DFT results

When Mg3K2Cl8 [#12] is calculated with r²SCAN+rVV10, the vibrational contribution to the entropy at 50 K is 47 J/(mol K), the vibrational contribution to the entropy at 100 K is 147 J/(mol K), the vibrational contribution to the entropy at 200 K is 316 J/(mol K), the vibrational contribution to the entropy at 298 K is 433 J/(mol K), the vibrational contribution to the entropy at 600 K is 651 J/(mol K) and the vibrational contribution to the entropy at 1000 K is 815 J/(mol K). When In9Au2Ca3 [#71] is calculated with r2SCAN meta-GGA, the ΔE_hull is 58 meV per atom, the cohesion energy is 2.93 eV per atom, the D(EF) is 0.28 per eV per atom, the bare electronic specific heat coefficient γ is 9.1 mJ/(mol K²), the ρ is 7.40 g/cm3 and the SOC-corrected formation energy is -0.457 eV per atom. We ran r2SCAN meta-GGA on CuHf2As4 [#115] and found that its ΔE_hull is 44 meV per atom, its cohesion energy is 4.69 eV per atom, its D(EF) is 0.17 per eV per atom, its bare electronic specific heat coefficient γ is 2.73 mJ/(mol K²), its ρ is 9.37 g/cm3 and its SOC-corrected formation energy is -0.674 eV per atom. When RuCuTeO6 [#15] is calculated with r2SCAN meta-GGA, the ΔE_hull is 72 meV per atom, the cohesion energy is 4.22 eV per atom, the D(EF) is 0.31 per eV per atom, the bare electronic specific heat coefficient γ is 6.48 mJ/(mol K²), the ρ is 6.37 g/cm3 and the SOC-corrected formation energy is -0.932 eV per atom. We ran PET-OMat, harmonic, at constant volume, on a structure that the potential relaxed and DFT didn't on Zn2InCrS5 [P3m1] and found that its harmonic heat capacity at 298 K by a learned potential is 204.3 J/(mol K). When Sc3Co4Ga2 [C2/m] is calculated with r2SCAN meta-GGA, the ΔE_hull is 142 meV per atom, the cohesion energy is 4.38 eV per atom, the D(EF) is 0.63 per eV per atom, the bare electronic specific heat coefficient γ is 13.41 mJ/(mol K²) and the ρ is 5.87 g/cm3. When Zn2CaF6 [#162] is calculated with r2SCAN meta-GGA, the isochoric molar heat capacity at 50 K is 36.0 J/(mol K), the isochoric molar heat capacity at 100 K is 97.2 J/(mol K), the isochoric molar heat capacity at 200 K is 168.3 J/(mol K), the isochoric molar heat capacity at 298 K is 195.3 J/(mol K), the isochoric molar heat capacity at 600 K is 216.9 J/(mol K) and the isochoric molar heat capacity at 1000 K is 221.4 J/(mol K). When InGaSn [Fmmm] is calculated with r2SCAN meta-GGA, the ΔE_hull is 130 meV per atom, the cohesion energy is 2.70 eV per atom, the D(EF) is 0.42 per eV per atom, the bare electronic specific heat coefficient γ is 2.97 mJ/(mol K²), the ρ is 6.95 g/cm3 and the SOC-corrected formation energy is 0.132 eV per atom. When Zn2PtSc3 [#164] is calculated with r2SCAN meta-GGA, the ΔE_hull is 0.0 meV per atom, the cohesion energy is 4.19 eV per atom, the D(EF) is 0.64 per eV per atom, the bare electronic specific heat coefficient γ is 9.06 mJ/(mol K²), the ρ is 7.06 g/cm3 and the SOC-corrected formation energy is -0.736 eV per atom. When Mn4Y3CaO12 [#6] is calculated with r²SCAN+U, the vibrational contribution to the entropy at 50 K is 16 J/(mol K), the vibrational contribution to the entropy at 100 K is 74 J/(mol K), the vibrational contribution to the entropy at 200 K is 234 J/(mol K), the vibrational contribution to the entropy at 298 K is 378 J/(mol K), the vibrational contribution to the entropy at 600 K is 686 J/(mol K) and the vibrational contribution to the entropy at 1000 K is 930 J/(mol K). When PtCoFe2 [#139] is calculated with r2SCAN meta-GGA, the ΔE_hull is 98 meV per atom, the cohesion energy is 5.12 eV per atom, the D(EF) is 0.63 per eV per atom, the bare electronic specific heat coefficient γ is 5.96 mJ/(mol K²), the ρ is 11.79 g/cm3 and the SOC-corrected formation energy is -0.178 eV per atom. When Ga5InSrBa4 [#187] is calculated with r2SCAN meta-GGA, the ΔE_hull is 18 meV per atom, the cohesion energy is 2.93 eV per atom, the D(EF) is 0.45 per eV per atom, the bare electronic specific heat coefficient γ is 11.7 mJ/(mol K²) and the ρ is 5.31 g/cm3. When ZrTiAu4 [P4/mmm] is calculated with r2SCAN meta-GGA, the ΔE_hull is 12 meV per atom, the cohesion energy is 4.56 eV per atom, the D(EF) is 0.35 per eV per atom, the bare electronic specific heat coefficient γ is 4.92 mJ/(mol K²), the ρ is 14.36 g/cm3 and the SOC-corrected formation energy is -0.582 eV per atom. We ran r2SCAN meta-GGA on La8Rh3IrAu4 [R-3m] and found that its ΔE_hull is 39 meV per atom, its cohesion energy is 5.11 eV per atom, its D(EF) is 0.47 per eV per atom, its bare electronic specific heat coefficient γ is 17.8 mJ/(mol K²), its ρ is 8.97 g/cm3 and its SOC-corrected formation energy is -0.815 eV per atom. When RhPdZn2 [P4/mmm] is calculated with r2SCAN meta-GGA, the ΔE_hull is 0.0 meV per atom, the cohesion energy is 3.68 eV per atom, the D(EF) is 0.22 per eV per atom, the bare electronic specific heat coefficient γ is 2.08 mJ/(mol K²) and the ρ is 10.43 g/cm3. We ran r2SCAN meta-GGA on alpha-ThSi2-type ytterbium disilicide (YbSi2) and found that its ΔE_hull is 0.0 meV per atom, its cohesion energy is 4.34 eV per atom, its D(EF) is 0.38 per eV per atom, its bare electronic specific heat coefficient γ is 2.67 mJ/(mol K²), its ρ is 6.75 g/cm3 and its SOC-corrected formation energy is -0.561 eV per atom. As measured, YbSi2 (hexagonal, P6/mmm) has a density of 7.54 g/cm³. When Ni3TiHf2 [#59] is calculated with r2SCAN meta-GGA, the ΔE_hull is 15 meV per atom, the cohesion energy is 5.68 eV per atom, the D(EF) is 0.63 per eV per atom, the bare electronic specific heat coefficient γ is 8.88 mJ/(mol K²), the ρ is 10.61 g/cm3 and the SOC-corrected formation energy is -0.456 eV per atom. When Sn13Ga10Sr4 [#217] (element: Sr) is calculated with a learned potential, harmonic, at constant volume, without any electrons' part, on a structure that the potential relaxed and DFT didn't, the harmonic heat capacity at 298 K by a learned potential is 651 J/(mol K). When VZrSnTe6 [#8] is calculated with PBEsol+DMFT, the linear specific heat coefficient γ is 28.386 mJ/(mol K²). When amorphous silicon-boron-carbon-hydrogen (10 at.% Si, 42 at.% B, 41 at.% C and 7 at.% H, density 2.721 g/cm³) is calculated with r²SCAN+rVV10 (remark: a learned potential made the glass; the glass is under strong stress), the S_vib(300 K) is 0.796 k_B per atom and the zero point energy EZP is 144 meV per atom. When Au3PtPd2 [#2] is calculated with r2SCAN meta-GGA, the ΔE_hull is 32 meV per atom, the cohesion energy is 4.08 eV per atom, the D(EF) is 0.58 per eV per atom, the bare electronic specific heat coefficient γ is 8.16 mJ/(mol K²), the ρ is 17.04 g/cm3 and the SOC-corrected formation energy is -0.068 eV per atom. When In2Ba3O6 [#167] is calculated with r²SCAN, harmonic, the edge wavenumber ratio ν_high/ν_low for the first gap in the r2SCAN lattice vibration spectrum (1 in the absence of a gap) is 1, the zero-point energy EZP from r2SCAN phonons is 44.6 meV per atom and the harmonic vibrational entropy at 298 K from r2SCAN is 309 J/(mol K). When CuBa2O2F [#166] is calculated with PET-OMAD-S (machine-learned potential), the softest optical mode frequency at q = 0 (negative if unstable) is 45.57 cm⁻¹, the directionally averaged linear coefficient of thermal expansion (CTE) at 300 K is 12.55 ×10⁻⁶ K⁻¹, the mode-averaged Grüneisen parameter at T = 300 K is 1.079, the Cp at 300 K is 135.18 J/(mol K) and the S at 298.15 K is 205.98 J/(mol K). We ran r²SCAN+DMFT at 600 K with a fixed double counting on NiSbAs [#198] (double counting: fixed, bands: r2scan, kelvin: 600) and found that its smaller of the magnetic-ion shares of the valence and conduction band edge states in DMFT, taken as 0 when no gap exists or a wide band sets it is 0.00 % and its electronic heat capacity coefficient by DMFT is 2.07 mJ/(mol K²). We ran r2SCAN meta-GGA on Ir2Mg2B [#71] and found that its ΔE_hull is 0.0 meV per atom, its cohesion energy is 5.34 eV per atom, its D(EF) is 0.22 per eV per atom, its bare electronic specific heat coefficient γ is 2.55 mJ/(mol K²), its ρ is 10.2 g/cm3 and its SOC-corrected formation energy is -0.550 eV per atom. When Ga7AuSr2 [#99] is calculated with r2SCAN meta-GGA, the ΔE_hull is 1 meV per atom, the cohesion energy is 3.22 eV per atom, the D(EF) is 0.29 per eV per atom, the bare electronic specific heat coefficient γ is 6.7 mJ/(mol K²), the ρ is 6.81 g/cm3 and the SOC-corrected formation energy is -0.542 eV per atom. We ran PBEsol+DMFT on Mo (molybdenum) [#229] and found that its linear specific heat coefficient γ is 1.529 mJ/(mol K²). When Mo (Im-3m) is measured, the Sommerfeld coefficient is 1.83 mJ/(mol K²). We ran r2SCAN meta-GGA on Ga3CuNi4Y2 [#115] and found that its ΔE_hull is 43 meV per atom, its cohesion energy is 4.43 eV per atom, its D(EF) is 0.59 per eV per atom, its bare electronic specific heat coefficient γ is 13.8 mJ/(mol K²) and its ρ is 7.27 g/cm3. When A15 IrV3 [#223] (shear strain of +4.5% between the [110] and [001] directions) is calculated with PBEsol+DMFT, the linear specific heat coefficient γ is 8.600 mJ/(mol K²). We ran r2SCAN meta-GGA on PdNb2Se5 [#12] and found that its ΔE_hull is 9 meV per atom, its cohesion energy is 4.56 eV per atom, its D(EF) is 0.30 per eV per atom, its bare electronic specific heat coefficient γ is 5.76 mJ/(mol K²) and its ρ is 6.55 g/cm3. When cubic perovskite BaNbO3 [Pm-3m] is calculated with PBEsol+DMFT, the linear specific heat coefficient γ is 4.415 mJ/(mol K²). We ran r2SCAN meta-GGA on AlPt3Ca2 [#166] and found that its ΔE_hull is 0.0 meV per atom, its cohesion energy is 5.25 eV per atom, its D(EF) is 0.38 per eV per atom, its bare electronic specific heat coefficient γ is 5.34 mJ/(mol K²), its ρ is 10.37 g/cm3 and its SOC-corrected formation energy is -1.084 eV per atom.